MgCdGe2P4 (I-4), neutral P monovacancy, P-rich growth conditions by r2SCAN => defect formation energy (no ionic relaxation) 2.62 eV, change in total magnetization 1 Bohr magnetons